At the r2SCAN+D3(BJ)-ATM level, BaGeAs2 [I-42d] shows a cell volume of 448.2 Å³ and a number of atoms in the cell of 16.

According to r²SCAN, tetragonal Al2 Ba1 In2 [I4/mmm, No. 139] has a cell volume (Z = 2) of 267.3 Å³.

According to r2SCAN+rVV10, 1T-PtS2 has a cell volume of 56.04 Å³ and a number of atoms in the cell of 3.

At the PBE+U level, orthorhombic Ga2 Mn2 O9 Sb2 [Pbam, No. 55] shows a cell volume (30 atoms) of 419.7 Å³.

At the GGA-PBE level, monoclinic Hf1 Nb3 [P2/m, No. 10] shows a cell volume of 76.34 Å³ and a number of formula units Z of 1.

At the GGA-PBEsol level, monoclinic C1 Ge3 Pb2 Si2 [Cm, No. 8] shows a cell volume (Z = 2) of 362.6 Å³.

According to MACE-MPA-0 (machine-learned potential), SrNiAgGa [R3m] has a cell volume (hexagonal axes) of 270.3 Å³ and a number of formula units Z of 3.

According to PET-OMAD-S (machine-learned potential), Au7In6Sb2 [P-3m1] has a cell volume (Z = 1) of 337.9 Å³.

At the r2SCAN+SOC level, orthorhombic As2 Bi1 Ca4 Cu4 Sb1 [Imm2, No. 44] shows a cell volume (24 atoms) of 528.0 Å³.

At the PET-OMat-S (machine-learned potential) level, Sc2AlN3 [I4/mmm] shows a cell volume (12 atoms) of 128.1 Å³.

According to r2SCAN-L, hexagonal C1 Nb2 V1 [P63/mmc, No. 194] has a cell volume (Z = 2) of 115.7 Å³ and a volume per atom of 14.47 Å³.

At the PET-OMat-S (machine-learned potential) level, monoclinic Fe3 Ni1 Pt2 [C2/m, No. 12] shows a cell volume of 158.8 Å³ and a number of formula units Z of 2.